Calculated properties

- NiPdSi2 (P21/m), dilute P solute: r2SCAN (remark: it replaces Si; with a chemical potential of -0.09 eV for the replaced atom) heat of solution from its element 0.16 eV